| Compound | Symmetry | Method | Result |
|---|---|---|---|
| cubic Zr$_{3}$HfCN$_{3}$ | #221 | r2SCAN | lowest zone-center optical phonon frequency (negative if imaginary) 164.9 cm^-1; coefficient of linear expansion at 300 K averaged over the three principal axes 6.180 10⁻⁶/K; Grüneisen parameter at 300 K 1.815; C$_{p}$(300 K) 158.88 J/(mol K); third-law entropy at 298.15 K 153.04 J/(mol K) |
| monoclinic Sn$_{5}$Po$_{6}$ | #12 | r2SCAN+rVV10 | energy above the convex hull 23 meV atom⁻¹; E$_{coh}$ 3.02 eV/atom; density of states at the Fermi level 0.60 per eV per atom; Sommerfeld parameter γ from the bare DOS at E$_{F}$ 15.4 mJ/(mol K²); crystallographic density D$_{x}$ 8.15 g/cm^3; energy of formation including the spin-orbit interaction -0.063 eV/atom |
| orthorhombic IrSrSb$_{2}$ | #71 | r2SCAN+rVV10 | energy above the convex hull 53 meV atom⁻¹; E$_{coh}$ 4.49 eV/atom; density of states at the Fermi level 0.35 per eV per atom; Sommerfeld parameter γ from the bare DOS at E$_{F}$ 3.28 mJ/(mol K²); crystallographic density D$_{x}$ 8.81 g/cm^3; energy of formation including the spin-orbit interaction -0.695 eV/atom |
| tetragonal AlPt$_{4}$Pd$_{3}$ | #139 | r2SCAN | energy above the convex hull 4 meV atom⁻¹; E$_{coh}$ 5.21 eV/atom; density of states at the Fermi level 1.06 per eV per atom; Sommerfeld parameter γ from the bare DOS at E$_{F}$ 20.00 mJ/(mol K²); crystallographic density D$_{x}$ 15.76 g/cm^3; energy of formation including the spin-orbit interaction -0.371 eV/atom |
| V2PdAuS4 | P-31m | PBEsol+DMFT | electronic specific heat coefficient 15.400 mJ/(mol K²) |
| orthorhombic GaTi$_{3}$C | #65 | r2SCAN | energy above the convex hull 83 meV atom⁻¹; E$_{coh}$ 5.58 eV/atom; density of states at the Fermi level 0.53 per eV per atom; Sommerfeld parameter γ from the bare DOS at E$_{F}$ 6.25 mJ/(mol K²); crystallographic density D$_{x}$ 5.21 g/cm^3 |
| Ba8PdAu2In | P2/m | r2SCAN | energy above the convex hull 65 meV atom⁻¹; E$_{coh}$ 2.91 eV/atom; density of states at the Fermi level 0.97 per eV per atom; Sommerfeld parameter γ from the bare DOS at E$_{F}$ 27.4 mJ/(mol K²); crystallographic density D$_{x}$ 4.69 g/cm^3; energy of formation including the spin-orbit interaction -0.442 eV/atom |
| orthorhombic Fe$_{10}$Cr$_{2}$Y | #71 | r2SCAN | energy above the convex hull 104 meV atom⁻¹; E$_{coh}$ 4.34 eV/atom; density of states at the Fermi level 0.51 per eV per atom; Sommerfeld parameter γ from the bare DOS at E$_{F}$ 15.6 mJ/(mol K²); crystallographic density D$_{x}$ 7.21 g/cm^3 |